{"compound": "Hf2TiN", "space_group": "Cmmm, orthorhombic", "method": "MACE-MPA-0 (machine-learned potential)", "volume of the unit cell (8 atoms) [Å³]": 129.5}
{"compound": "Ga7Ge5", "space_group": "Cm", "method": "GGA-PBEsol", "volume of the unit cell [Å³]": 438.0, "number of atoms in the cell": 24}
{"compound": "MgAgZn2", "space_group": "P4/mmm", "method": "GGA-PBEsol", "volume of the unit cell (Z = 1) [Å³]": 63.63}
{"compound": "LaAg2GeSb", "space_group": "P4/nmm, tetragonal", "method": "r²SCAN", "cell volume [Å³]": 233.1, "number of formula units Z": 2, "volume per atom [Å³]": 23.31}
{"compound": "AlB2As3", "space_group": "Cmcm", "method": "rev-vdW-DF2", "conventional cell volume [Å³]": 478.8, "number of formula units Z": 4}
{"compound": "NaScAg2Cl6", "space_group": "R3", "method": "optPBE-vdW", "remark": "doubtful", "cell volume (hexagonal axes, 30 atoms) [Å³]": 738.9, "volume per atom [Å³]": 24.63}
{"compound": "LiBa4IrW2O12", "space_group": "P4/mmm, tetragonal", "method": "r2SCAN+U", "unit cell volume [Å³]": 265.2, "number of formula units Z": 1}
{"compound": "Mg3Br4Cl2", "space_group": "C2/m, monoclinic", "method": "r2SCAN+rVV10", "volume of the conventional unit cell (Z = 2) [Å³]": 454.3}
{"compound": "CaLa2MnO6", "space_group": "R-3, rhombohedral", "method": "GGA-PBEsol", "cell volume V (hexagonal axes) [Å³]": 383.9, "number of formula units Z": 3}
{"compound": "PdFe", "space_group": "R-3m", "method": "GGA-PBE", "cell volume (hexagonal axes) [Å³]": 83.36, "number of atoms in the cell": 6}
{"compound": "Cr3IrN", "space_group": "Pm-3m, cubic", "method": "r²SCAN", "cell volume V (5 atoms) [Å³]": 58.35, "volume per atom [Å³]": 11.67}
{"compound": "YHfRh2", "space_group": "P4/mmm, tetragonal", "method": "r²SCAN", "cell volume V [Å³]": 74.56, "number of atoms in the cell": 4, "volume per atom [Å³]": 18.64}
{"compound": "Li2HgGeS2Se2", "space_group": "C2, monoclinic", "method": "PET-OMAD-S (machine-learned potential)", "unit cell volume (Z = 2) [Å³]": 357.7}
{"compound": "YAlTaNbO8", "space_group": "P2, monoclinic", "method": "MACE-MPA-0 (machine-learned potential)", "unit cell volume [Å³]": 143.0, "number of formula units Z": 1}
{"compound": "Y2O", "space_group": "Fddd, orthorhombic", "method": "GGA-PBEsol", "cell volume [Å³]": 465.7, "number of formula units Z": 8}
{"compound": "Ir2BeSi", "space_group": "P4/mmm", "method": "r²SCAN", "volume of the conventional unit cell [Å³]": 47.40, "number of atoms in the cell": 4, "volume per atom [Å³]": 11.85}
{"compound": "CdZnS2", "space_group": "P3m1", "method": "MACE-MPA-0 (machine-learned potential)", "conventional cell volume [Å³]": 277.7, "number of atoms in the cell": 12}
{"compound": "Fe4Ir2AlSi", "space_group": "P-4m2, tetragonal", "method": "r²SCAN", "volume of the unit cell (8 atoms) [Å³]": 100.0}
{"compound": "RbFe2As2", "space_group": "I4/mmm, tetragonal", "method": "GGA-PBEsol", "unit-cell volume (Z = 2) [Å³]": 197.4}
{"compound": "Ba3GeSn2O9", "space_group": "P-3m1, trigonal", "method": "GGA-PBEsol", "volume of the conventional unit cell [Å³]": 198.7, "number of atoms in the cell": 15}
{"compound": "ordered Sr0.5Ca0.5AgAs", "space_group": "P-3m1, trigonal", "method": "HSE", "unit cell volume (6 atoms) [Å³]": 142.5}
{"compound": "Ti2Al4C5", "space_group": "R-3m, rhombohedral", "method": "r²SCAN", "unit cell volume (hexagonal axes) [Å³]": 360.7, "number of formula units Z": 3}
{"compound": "Bi3O2S3", "space_group": "C2/m, monoclinic", "method": "r2SCAN+rVV10", "conventional cell volume [Å³]": 656.3, "number of atoms in the cell": 32}
{"compound": "YAl2InN4", "space_group": "P2/m, monoclinic", "method": "r²SCAN", "volume of the unit cell (8 atoms) [Å³]": 87.17}
{"compound": "KLi6Ti8B24", "space_group": "P6/mmm", "method": "r²SCAN", "cell volume V [Å³]": 392.7, "number of formula units Z": 1, "volume per atom [Å³]": 10.07}
{"compound": "Na2W4O13", "space_group": "P-1", "method": "r²SCAN", "cell volume [Å³]": 270.0, "number of formula units Z": 1}
{"compound": "MgCdSTe", "space_group": "R3m, rhombohedral", "method": "GGA-PBEsol", "unit cell volume (hexagonal axes) [Å³]": 681.4, "number of formula units Z": 6, "volume per atom [Å³]": 28.39}
{"compound": "MoSe2", "space_group": "R-3m, rhombohedral", "method": "GFN1-xTB (tight binding)", "remark": "doubtful: it relaxed to a cell whose proportions differ from the given one's by over 8%", "unit cell volume (hexagonal axes) [Å³]": 186.4, "number of formula units Z": 3}
{"compound": "Co", "space_group": "Fm-3m, cubic", "method": "GGA-PBE", "unit-cell volume [Å³]": 43.40, "number of atoms in the cell": 4}
{"compound": "beta-SnS", "method": "rev-vdW-DF2", "unit-cell volume [Å³]": 192.9, "number of formula units Z": 4}
{"compound": "Hf3RuCd2", "space_group": "P4/mmm, tetragonal", "method": "r2SCAN+D3(BJ)", "volume of the unit cell [Å³]": 115.9, "number of atoms in the cell": 6, "volume per atom [Å³]": 19.31}
{"compound": "GaHf3N2", "space_group": "P63/mmc", "method": "r²SCAN", "cell volume [Å³]": 169.0, "number of formula units Z": 2}